At the r²SCAN+rVV10 level, (Ta2O5)0.585(ZrO2)0.374(Nb2O5)0.041 glass (remark: a learned potential made the glass; this method failed its lab check; its conductivities tend to be low) shows an AF thermal conductivity at 300 K of 0.696 W/m-K and a thermal diffusivity D at T = 300 K of 0.315 mm²/s.
According to MACE-MPA-0 (machine-learned potential), SrFe7O12 (space group Im-3) has a longitudinal wave velocity of the polycrystalline aggregate of 6.740 km s⁻¹, a polycrystalline transverse sound velocity of 3.359 km s⁻¹ and an elastic-constant Debye temperature TD of 506.3 K.
At the DFT-LDA level, ScTiNO2 (space group Imma) (remark: doubtful: it includes the strain energy of another functional's geometry) shows an E_f of -2.84 eV per atom.
According to r²SCAN+rVV10, RbTbCdTe3 (space group Cmcm) has a volume of 35.2 Å³/atom.
According to HSE, ScInSe2 (space group R3m) has a high-frequency dielectric constant of 10.2, a refractive index of 3.20, a birefringence Δn of 0.263, a reflectance R (hν < Eg) of 0.274 and an electronic polarizability of 18.1 Å³ per formula unit.
According to r²SCAN + SOC, CaCuP (space group P63/mmc) (remark: The undoped crystal's own electrons and holes change the coefficient by 10 μV/K or more up to 10¹⁹ per cm³ at 300 K, up to 10²⁰ at 600 K and up to 10²⁰ at 900 K, and the second set's often at heavier doping and lower temperature too. Those values hang on the overlap, and on giving electrons and holes the same relaxation time. r2SCAN can close a real gap. HSE06 gives these bands a gap of 0.40 eV) has a Seebeck coefficient along a at zero doping and T = 300 K of 30 μV K⁻¹, a Seebeck coefficient along a at zero doping and T = 600 K of 42 μV K⁻¹, a Seebeck coefficient along a at zero doping and T = 900 K of 48 μV K⁻¹, a Sc (undoped, 300 K) of -106 μV K⁻¹, a Sc (undoped, 600 K) of -125 μV K⁻¹ and a Sc (undoped, 900 K) of -146 μV K⁻¹.
At the HSE level, Al migration by the interstitial mechanism in GaAs (zinc-blende, charge +3) shows a 3D migration barrier of 0.96 eV.
At the GGA-PBEsol level, KRb3F8 (space group Immm) (remark: doubtful: the cell and its end members may not have kept one structure) shows a mixing energy relative to RbF2 and KF2 in the I4/mmm structure of 3.158 meV/atom.